## monoclinic Au3CuRb4O8 (Cm, #8), at 1.5 GPa
r2SCAN results
volume: 19.8 Å³/atom